r2SCAN shifted to the HSE06 gap gives RbKNpF6 (P-31c) a refractive index at long wavelengths of 1.40, an electronic permittivity of 1.97, a refractive index at 589 nm of 1.41, a birefringence at long wavelengths of 0.021, a birefringence at 589 nm of 0.021 and a Abbe number of 81.
r2SCAN shifted to the HSE06 gap predicts that half-Heusler ErNiSb (F-43m) (remark: 4f levels left out) has a refractive index at long wavelengths of 3.96, an electronic permittivity of 15.7, a refractive index at 589 nm of 4.68, an onset of direct absorption at 1 per μm of 1.54 eV, a calculated onset above band gap of 1.12 eV and an onset of direct absorption at 10 per μm of 1.58 eV.
r2SCAN shifted to the HSE06 gap gives Pm3OSF5 (Pm, No. 6) a refractive index at long wavelengths of 1.88, an electronic permittivity of 3.54, a refractive index at 589 nm of 1.92, a birefringence at long wavelengths of 0.072, a birefringence at 589 nm of 0.083 and a Abbe number of 36.
r2SCAN shifted to the HSE06 gap gives La2MgPtO6 (P21/c, No. 14) a refractive index at long wavelengths of 2.17, an electronic permittivity of 4.72, a refractive index at 589 nm of 2.23, a birefringence at long wavelengths of 0.023, a birefringence at 589 nm of 0.025 and a Abbe number of 30.